Computed values

## Pnma Ni2Si(001) on I-42d CuInTe2(110)
r²SCAN+rVV10 with HSE06 band edges results
remark: this method failed a lab check: a barrier's change between two metals on one substrate
Schottky barrier Φn: 0.208 eV
Schottky barrier Φp: 0.623 eV

## fcc Ni(100) on an orthorhombic MoO3(100) substrate
r²SCAN+rVV10 with HSE06 band edges results
remark: this method failed a lab check: a barrier's change between two metals on one substrate
Schottky barrier Φn: 0.23 eV
Schottky barrier Φp: 2.97 eV

## Fm-3m PtSn2(110) on P42/mmc PtS(110)
r²SCAN+rVV10 with HSE06 band edges results
remark: this method failed a lab check: a barrier's change between two metals on one substrate
Schottky barrier Φn: 0.83 eV
Schottky barrier Φp: 0.73 eV

## interface between YRh and F-terminated diamond(100)
r²SCAN with HSE06 band edges results
remark: this method failed its lab check
Schottky barrier Φn: 0.44 eV
Schottky barrier Φp: 4.86 eV

## interface between Os and AlSb(110)
r²SCAN with HSE06 band edges results
remark: this method failed a lab check: a barrier's change between two contacts on one III–V crystal; this method failed a lab check: a barrier's change between two nitrides or other such compounds on Si or Ge
Schottky barrier Φn: 0.641 eV
Schottky barrier Φp: 0.930 eV

## amorphous Zr0.8Sr0.2O1.8 on monolayer MoS2
r²SCAN with hybrid band edges results
remark: a learned potential made the glass; this method failed its lab check
conduction band offset (insulator relative to the semiconductor): 2.738 eV
valence band offset (barrier for holes): 1.001 eV

## fcc Th(100) on a cubic C(100) substrate
r²SCAN+rVV10 with HSE06 band edges results
remark: this method failed a lab check: a barrier's change between two metals on one substrate
Schottky barrier Φn: 4.14 eV
Schottky barrier Φp: 1.17 eV

## bcc Nb(110) on a rhombohedral RhF3(10-11) substrate
r²SCAN+rVV10 with HSE06 band edges results
remark: this method failed a lab check: a barrier's change between two metals on one substrate
Schottky barrier Φn: 1.09 eV
Schottky barrier Φp: 2.11 eV

## monolayer α-In2Se3 (tetrahedral In down) on Au(110)
r²SCAN+rVV10 with HSE06 band edges results
remark: this method failed a lab check: a barrier's change between two contacts, against spectra
Schottky barrier Φn: 0.317 eV
Schottky barrier Φp: 1.221 eV

## tetragonal Nb5Si3(110) on a β-FeSi2(201) substrate
r²SCAN+rVV10 with HSE06 band edges results
remark: this method failed a lab check: a barrier's change between two metals on one substrate
Schottky barrier Φn: 1.22 eV
Schottky barrier Φp: 0.41 eV

## Si→Te substitution at the NiSi(100)/Si(111) junction interface, 1.3×10¹⁴ cm⁻²
DFT (r2SCAN) results
remark: an idealized interface; this method failed its lab check
n-type SBH: 0.29 eV
hole barrier height: 0.48 eV

## interface between PtSn2 and Si(110)
r²SCAN with HSE06 band edges results
remark: this method failed its lab check
Schottky barrier Φn: 0.61 eV
Schottky barrier Φp: 0.51 eV

## monolayer MoSSe (S side down) in contact with Ni(111)
r²SCAN+rVV10 with HSE06 band edges results
remark: this method failed a lab check: a barrier's change between two contacts, against spectra
Schottky barrier Φn: 0.685 eV
Schottky barrier Φp: 1.26 eV

## δ-Ni2Si(100) on a tetragonal SrMoO4(112) substrate
r²SCAN+rVV10 with HSE06 band edges results
remark: this method failed a lab check: a barrier's change between two metals on one substrate
Schottky barrier Φn: 0.694 eV
Schottky barrier Φp: 4.49 eV

## interface between Er3Si5 and Si(100), with Li segregated at the interface
r²SCAN with HSE06 band edges results
remark: this method failed its lab check; 4f levels left out
Schottky barrier Φn: 0.14 eV
Schottky barrier Φp: 0.98 eV

## fcc Ag(100) on a rhombohedral KLaS2(10-14) substrate
r²SCAN+rVV10 with HSE06 band edges results
remark: this method failed a lab check: a barrier's change between two metals on one substrate
Schottky barrier Φn: 0.973 eV
Schottky barrier Φp: 2.47 eV

## CoSi2 on InAs(001)
r²SCAN with HSE06 band edges results
remark: this method failed a lab check: a barrier's change between two contacts on one III–V crystal; this method failed a lab check: a barrier's change between two nitrides or other such compounds on Si or Ge
Schottky barrier Φn: -0.308 eV
Schottky barrier Φp: 0.558 eV

## Fm-3m TbAs(100) on Fm-3m CaSe(100)
r²SCAN+rVV10 with HSE06 band edges results
remark: this method failed a lab check: a barrier's change between two metals on one substrate; 4f levels left out
Schottky barrier Φn: 1.23 eV
Schottky barrier Φp: 1.61 eV

## cubic LaPd3(110) on a cubic Y3Al5O12(110) substrate
r²SCAN+rVV10 with HSE06 band edges results
remark: this method failed a lab check: a barrier's change between two metals on one substrate
Schottky barrier Φn: 2.09 eV
Schottky barrier Φp: 4.15 eV

## amorphous Nb0.6Si0.4O2.3 on 4H-SiC
r²SCAN with hybrid band edges results
remark: a learned potential made the glass; this method failed a lab check: barrier for electrons
conduction band offset (insulator relative to the semiconductor): 0.343 eV

## interface between TiPt8 and Si(111)
r²SCAN with HSE06 band edges results
remark: this method failed its lab check
Schottky barrier Φn: 0.45 eV
Schottky barrier Φp: 0.66 eV

## Fm-3m Al(110) on P-1 Ca2V2O7(101), fit 3
r²SCAN+rVV10 with HSE06 band edges results
remark: this method failed a lab check: a barrier's change between two metals on one substrate
Schottky barrier Φn: 0.655 eV
Schottky barrier Φp: 3.85 eV

## interface between PdAs2 and ZnSe(001)
r²SCAN with HSE06 band edges results
remark: this method failed its lab check
Schottky barrier Φn: 1.60 eV
Schottky barrier Φp: 0.69 eV

## C15 YPt2(100) on a tetragonal ZnGa2Te4(100) substrate
r²SCAN+rVV10 with HSE06 band edges results
remark: this method failed a lab check: a barrier's change between two metals on one substrate
Schottky barrier Φn: 0.86 eV
Schottky barrier Φp: 0.68 eV

## V2C on 6H-SiC(000-1)
r²SCAN with HSE06 band edges results
remark: this method failed its lab check
Schottky barrier Φn: 1.20 eV
Schottky barrier Φp: 1.71 eV

## YAs on InP(110)
r²SCAN with HSE06 band edges results
remark: this method failed a lab check: a barrier's change between two contacts on one III–V crystal; this method failed a lab check: a barrier's change between two nitrides or other such compounds on Si or Ge
Schottky barrier Φn: 0.43 eV
Schottky barrier Φp: 0.91 eV

## amorphous In0.8Ti0.2O1.6 on GaN
r²SCAN with hybrid band edges results
remark: a learned potential made the glass; this method failed a lab check: barrier for electrons
conduction band offset (insulator relative to the semiconductor): -1.044 eV

## Ti0.8Mg0.2O1.8 in contact with GaN
r²SCAN with hybrid band edges results
remark: a learned potential made the glass; this method failed a lab check: barrier for electrons
conduction band offset (insulator relative to the semiconductor): 0.724 eV

## interface between Sb and InAs(100)
r²SCAN with HSE06 band edges results
remark: this method failed a lab check: a barrier's change between two contacts on one III–V crystal; this method failed a lab check: a barrier's change between two nitrides or other such compounds on Si or Ge
Schottky barrier Φn: -0.514 eV
Schottky barrier Φp: 0.764 eV

## Pd(111) on Hf-ended SrHfO3(010) (orthorhombic perovskite structure)
r²SCAN+rVV10 with HSE06 band edges results
Schottky barrier Φn: 3.12 eV

## α-MoB(001) on an orthorhombic AlGaN2(010) [wurtzite (10-10)] substrate
r²SCAN+rVV10 with HSE06 band edges results
remark: this method failed a lab check: a barrier's change between two metals on one substrate
Schottky barrier Φn: 2.06 eV
Schottky barrier Φp: 2.33 eV

## 1T-PdTe2(0001) on a trigonal CaZn2P2(0001) substrate
r²SCAN+rVV10 with HSE06 band edges results
remark: this method failed a lab check: a barrier's change between two metals on one substrate
Schottky barrier Φn: 1.42 eV
Schottky barrier Φp: 0.07 eV